Crystal & Symmetry & Theory & Result \\
\hline
La5Pt6 & Cmmm & DFT-r2SCAN & formation energy -1.23 eV/atom \\
orthorhombic ThVB4 & Cmmm, no. 65 & DFT-r2SCAN & magnetic moment 0.00 μB/atom \\
tetragonal CoZn8 & I4/mmm, no. 139 & DFT-r2SCAN & magnetic moment 0.00 μB/atom \\
YMn6Ga6 & Imm2 & DFT-r2SCAN & magnetic moment 0.00 μB/atom \\